compound & space group & method & result \\
\hline
Ge2SiC & No. 187 & DFT-LDA & unit-cell volume (4 atoms) 74.56 Å³ \\
LiTi5O4 & P63/mmc & r2SCAN+rVV10 & volume of the unit cell 215.8 Å³; number of atoms in the cell 20 \\
W2Sn3S3Se7 & No. 156 & r2SCAN+rVV10 & conventional cell volume (15 atoms) 347.1 Å³ \\
cristobalite-like germanium diselenide & No. 122 & DFT (PBEsol) & unit cell volume 322.3 Å³; number of atoms in the cell 12 \\
Cd3Sb2 & No. 164 & DFT (PBEsol) & volume of the conventional unit cell (Z = 1) 131.7 Å³ \\
Ta4CrFe3 & No. 139 & DFT (PBEsol) & conventional cell volume 445.5 Å³; number of formula units Z 4; volume per atom 13.92 Å³ \\
Y3TeS2 & No. 164 & r2SCAN+SOC & unit-cell volume 142.0 Å³; number of atoms in the cell 6; volume per atom 23.67 Å³ \\
Ba2GeSe4 & No. 11 & r2SCAN meta-GGA & cell volume V (14 atoms) 442.4 Å³ \\
Ce3Al & No. 194 & optB88-vdW & volume of the conventional unit cell (Z = 2) 207.0 Å³ \\
Y3LuZn2In2 & P-4m2 & PET-OMat-S (machine-learned potential) & unit cell volume (8 atoms) 195.7 Å³ \\
RuNiCu & P4mm & BEEF-vdW & cell volume 75.23 Å³; number of atoms in the cell 6; volume per atom 12.54 Å³ \\
Zn2Cd2SSe2Te & No. 38 & PET-OMat-S (machine-learned potential) & cell volume (16 atoms) 435.6 Å³; volume per atom 27.23 Å³ \\